Simulation summary

Ta5Cu (space group P4/mmm) by DFT (r2SCAN) → volume of the unit cell 101.9 Å³, number of formula units Z 1, volume per atom 16.98 Å³
BaAg2SiTe4 (space group I222, orthorhombic) by r2SCAN+rVV10 → volume of the unit cell (16 atoms) 503.4 Å³
2H-indium(III) arsenide by MACE-MPA-0 (machine-learned potential) → conventional cell volume 118.9 Å³, number of atoms in the cell 4
HfIrSb (space group P4/nmm, tetragonal) by optPBE-vdW → volume of the conventional unit cell 136.5 Å³, number of atoms in the cell 6
BaPbW2O8 (space group I-4m2, tetragonal) by hybrid DFT (HSE06) → unit cell volume (Z = 2) 443.2 Å³, volume per atom 18.47 Å³
Pb3SnS4 (space group P4/mmm, tetragonal) by DFT (PBE) → unit cell volume (Z = 1) 212.9 Å³, volume per atom 26.61 Å³
Cu2InAlSe4 (space group I-4, tetragonal) by DFT (PBEsol) → unit cell volume 362.2 Å³, number of formula units Z 2
Hf2Ti3NbN6 (space group C2/m, monoclinic) by DFT (r2SCAN) → conventional cell volume 250.6 Å³, number of atoms in the cell 24, volume per atom 10.44 Å³
VOs6B3 (space group Cm, monoclinic) by DFT (PBE) → conventional cell volume (40 atoms) 469.2 Å³
Pt5InGe (space group P4/mmm, tetragonal) by DFT (r2SCAN) → cell volume V 114.4 Å³, number of atoms in the cell 7, volume per atom 16.35 Å³
NaBi3O6 (space group C2/m, monoclinic) by rev-vdW-DF2 → volume of the unit cell (Z = 2) 367.2 Å³
AlSnN (space group P3m1) by r2SCAN+rVV10 → volume of the unit cell (18 atoms) 284.6 Å³